Calculated properties

- AgAuCu2In8 [I4/mmm, tetragonal]: PET-OMat-S (machine-learned potential) cell volume (24 atoms) 560.6 Å³
- NiGeO3 [R32, rhombohedral]: HSE06 hybrid DFT cell volume V (hexagonal axes, Z = 6) 284.9 Å³, volume per atom 9.495 Å³
- Mg2ZnBeSe4 [I-4, tetragonal]: r2SCANh cell volume V (Z = 2) 365.9 Å³
- ZrTi2V6Mn3 [Immm, orthorhombic]: MACE-MPA-0 (machine-learned potential) unit-cell volume 332.0 Å³, number of atoms in the cell 24
- BeMnO2 [I-42d, tetragonal]: PBE+U unit cell volume (Z = 4) 156.8 Å³
- Zr3RhPtAuZn3 [P-6, hexagonal]: r2SCAN meta-GGA unit-cell volume (9 atoms) 156.6 Å³, volume per atom 17.40 Å³
- Nb2IrB2 [Immm]: DFT (PBE) volume of the conventional unit cell (10 atoms) 121.5 Å³, volume per atom 12.15 Å³
- Cs2MgPbSe2S2 [C2, monoclinic]: r2SCAN+SOC conventional cell volume 519.9 Å³, number of formula units Z 2, volume per atom 32.49 Å³